triclinic Ba8Sr7RuO2(O2)15 [P1] was studied in DFT (r2SCAN), where its conventional cell volume equals 757.9 Å³ and its number of formula units Z equals 1.
orthorhombic Hf2ZrTa3Cr6 [Cmmm] was studied in DFT (PBEsol), where its unit-cell volume (Z = 2) equals 365.3 Å³.
tetragonal PtPd3Ni4 [I4/mmm] was studied in hybrid DFT (HSE06) (remark: doubtful), where its unit cell volume equals 217.1 Å³ and its number of atoms in the cell equals 16.
cubic NaSb2 [Fd-3m] was studied in DFT (PBEsol), where its volume of the conventional unit cell (24 atoms) equals 714.5 Å³.
ThMg34B70 [P6/m] was studied in DFT (PBEsol), where its cell volume equals 1011 Å³ and its number of formula units Z equals 1.
hexagonal HfMoSi [P-62m] was studied in BEEF-vdW, where its unit-cell volume equals 149.3 Å³ and its number of atoms in the cell equals 9.
tetragonal LaNiO2 [P4/mmm] was studied in hybrid DFT (HSE06), where its unit cell volume equals 52.63 Å³ and its number of atoms in the cell equals 4.
Y3Re2O10 [C2/m] was studied in DFT (r2SCAN), where its unit cell volume (30 atoms) equals 359.4 Å³.
BiGeTe3 [P-31m] was studied in vdW-DF-cx, where its unit cell volume (Z = 2) equals 328.4 Å³ and its volume per atom equals 32.84 Å³.
Within DFT (r2SCAN), tetragonal K2NaLiTe2 [P-4m2] is found to have a cell volume V of 196.1 Å³ and a number of formula units Z of 1.
hexagonal ErTi3N4 [P6_3/mmc] was studied in hybrid DFT (HSE06), where its cell volume equals 165.0 Å³, its number of atoms in the cell equals 16 and its volume per atom equals 10.31 Å³.
LaRu2FeO6 [R3] was studied in PET-OMat-S (machine-learned potential), where its unit cell volume (hexagonal axes) equals 356.1 Å³ and its number of atoms in the cell equals 30.
Within GFN1-xTB (tight binding), monoclinic ordered AlP0.8Sb0.1As0.1 [Pm] is found to have a conventional cell volume (20 atoms) of 435.7 Å³ and a volume per atom of 21.79 Å³.
VI2 [Pnnm] was studied in r2SCAN+U+rVV10, where its unit cell volume (Z = 2) equals 189.6 Å³ and its volume per atom equals 31.60 Å³.
trigonal Mg5CdSSe5 [P31m] was studied in SevenNet-0 (machine-learned potential), where its unit cell volume equals 321.6 Å³, its number of formula units Z equals 1 and its volume per atom equals 26.80 Å³.
Within PET-OMat-S (machine-learned potential), tetragonal calcium metatantalate [P4/mmm] is found to have a unit cell volume of 123.9 Å³ and a number of formula units Z of 1.
tetragonal Ac4NiAl3O12 [I4/mmm] was studied in r2SCAN+U, where its conventional cell volume (Z = 2) equals 465.6 Å³.
Within DFT (r2SCAN), trigonal TiAl5 [P-3m1] is found to have a conventional cell volume of 194.0 Å³ and a number of atoms in the cell of 12.
tetragonal Sr2HfCrO6 [P4/mmm] was studied in PET-OMat-S (machine-learned potential), where its unit-cell volume (Z = 1) equals 130.1 Å³ and its volume per atom equals 13.01 Å³.
hexagonal K2HgAs [P6_3/mmc] was studied in DFT (PBEsol), where its volume of the unit cell (8 atoms) equals 244.2 Å³ and its volume per atom equals 30.53 Å³.
monoclinic Tl4RuO4 [C2/m] was studied in MACE-MPA-0 (machine-learned potential) (remark: doubtful: it relaxed to a cell whose proportions differ from the given one's by over 8%), where its cell volume equals 414.8 Å³ and its number of atoms in the cell equals 18.
tetragonal La4Ga2O [I4/mmm] was studied in BLYP, where its unit cell volume equals 410.7 Å³ and its number of formula units Z equals 2.
Within DFT (r2SCAN), hexagonal Hf6NiAl2 [P-62m] is found to have a unit cell volume of 175.2 Å³, a number of formula units Z of 1 and a volume per atom of 19.46 Å³.
Within DFT (PBEsol), cubic Ca3InPd4 [Im-3m] is found to have a unit cell volume (16 atoms) of 310.8 Å³ and a volume per atom of 19.42 Å³.